Simulation summary

Q: What does at 0 K, r²SCAN give for CsHNb2O5 in Pna21, no. 33?
A: The largest clamped Pockels coefficient r is 36.49 pm/V, the clamped n³r in the best direction is 369.3 pm/V and the largest clamped n³r over the permittivity along the field is 5.92 pm/V.

Q: What does r²SCAN give for HIrLi2 in Immm, no. 71?
A: The volume is 10 Å³ per atom.

Task: estimate the SCAN result for ordered GeS0.25Se0.25Te0.5 in Pm, no. 6 (remark: doubtful: the gap is so narrow that the bands may be inverted).
Answer: mean electron effective mass 0.31 electron masses

Task: estimate the GGA-PBEsol result for InGaP2 in P4/mmm.
Answer: density 5.502 g/cm³, mean distance to the nearest neighbour 2.647 Å, lattice constant a 3.749 Å, lattice constant c 5.294 Å and mean distance from the P site to its 6 nearest neighbours 2.649 Å

Q: What does r²SCAN+rVV10 give for scandium oxysulphide in P-3m1, no. 164?
A: The net magnetic moment is 0.0 μB per atom.

Task: estimate the r²SCAN+rVV10 result for S4SiTl4 in I-4, no. 82.
Answer: density 6.44 g/cm³ and cohesive energy 3.49 eV/atom
Experiment gives S4SiTl4 (monoclinic) a density of 6.59 g/cm³ (calculated from lattice parameters, X-ray).

Task: estimate the VASP (PBEsol with hybrid band edges) result for WSe2 containing 10^18 As atoms/cm³, grown at 1000 °C and anion richness 0.1 (0 = anion-poor, 1 = anion-rich).
Answer: log10 of the holes per cm³ 17.02, acceptor level 0.189 eV and supersaturation -0.611 eV

Q: What does HSE give for Ac3Al3Si3O12N2 in C2?
A: The calculated least direct gap is 5.35 eV.